First-principles data

DFT-HSE06 predicts that Na2LiMnH6 (P-3m1) has a cell volume per atom of 11.4 Å3/atom.